formula; symmetry; functional; G0W0 correction to the HSE06 band gap [eV]
Y3GaO6; No. 36; derived from G₀W₀@HSE06; 1.01